## ordered Bi₂Te₁.₅Se₁.₅ [Cm]
r2SCAN+rVV10 and r2SCAN results
mean electronic permittivity: 19.04

## Ba₃Nb₂O₉Sr [P3̄m1]
DFT-r2SCAN results
mean electronic permittivity: 4.23

## ordered Mg₀.₅Cd₀.₅SnAs₂ [I4̄]
r2SCAN+rVV10 and r2SCAN results
mean electronic permittivity: 11.48